## La3Si6N11 [P4bm], holes
r2SCAN + spin-orbit coupling results
highest power factor over relaxation time (300 K): 4.8 ×10¹⁰ W/(m K² s)
highest power factor over relaxation time (600 K): 9.3 ×10¹⁰ W/(m K² s)
highest power factor over relaxation time (900 K): 11 ×10¹⁰ W/(m K² s)